DFT results

the Sr-Mn-Bi compound SrMn2Bi2 (space group I4/mmm, #139) (at 0.5 GPa) was studied in r2SCAN meta-GGA, where its maximum atom-resolved spin moment equals 4.335 Bohr magnetons.
lithium yttrium ruthenium oxide (LiY2RuO6) (space group C2/m, #12) (at 20 GPa) was studied in HLE17, where its maximum atom-resolved spin moment equals 2.055 Bohr magnetons.